We ran r2SCAN+rVV10 on monoclinic Mg2In5Bi4 in P2/m, monoclinic and found that its Fermi-level density of states is 0.39 per eV per atom.
When tetragonal Rh2VSn in I4/mmm, tetragonal is calculated with r2SCAN meta-GGA, the Fermi-level density of states is 0.37 per eV per atom.
When Ni2SbTe3 in C2/m is calculated with r2SCAN meta-GGA, the Fermi-level density of states is 0.59 per eV per atom.
We ran r2SCAN+U on rhombohedral Mg3FeO6 in R-3, rhombohedral and found that its Fermi-level density of states is 0.56 per eV per atom.
When cubic Na3Mn4F12 in Im-3, cubic is calculated with r2SCAN+U, the Fermi-level density of states is 0.18 per eV per atom.
When tetragonal Cu2CdMnS4 in I-42m, tetragonal is calculated with r2SCAN meta-GGA, the Fermi-level density of states is 0.36 per eV per atom.
When tetragonal ZrTi2Ir3 in P4/mmm, tetragonal is calculated with r2SCAN meta-GGA, the Fermi-level density of states is 0.54 per eV per atom.
We ran r2SCAN meta-GGA on tetragonal Ti2MnNiIr2Ga2 in P-4m2, tetragonal and found that its Fermi-level density of states is 0.36 per eV per atom.
We ran r2SCAN meta-GGA on hexagonal Hf4AuC2Bi in P-6m2, hexagonal and found that its Fermi-level density of states is 0.56 per eV per atom.
When hexagonal Sc2MnRu3 in P63/mmc, hexagonal is calculated with r2SCAN meta-GGA, the Fermi-level density of states is 0.94 per eV per atom.
We ran r2SCAN meta-GGA on orthorhombic VCoNi in Cmcm, orthorhombic and found that its Fermi-level density of states is 0.45 per eV per atom.
We ran r2SCAN meta-GGA on tetragonal La2RhPt3Sb4 in P-4m2, tetragonal and found that its Fermi-level density of states is 0.40 per eV per atom.
When orthorhombic Ca2Ni3Sn5 in Cmc21, orthorhombic is calculated with r2SCAN meta-GGA, the Fermi-level density of states is 0.29 per eV per atom.
We ran r2SCAN meta-GGA on tetragonal Y2Zn7Ga in P-4m2, tetragonal and found that its Fermi-level density of states is 0.45 per eV per atom.
We ran r2SCAN meta-GGA on ScNiCuAl in F-43m and found that its Fermi-level density of states is 0.55 per eV per atom.
When orthorhombic La4AgN in Pmmn, orthorhombic is calculated with r2SCAN meta-GGA, the Fermi-level density of states is 0.98 per eV per atom.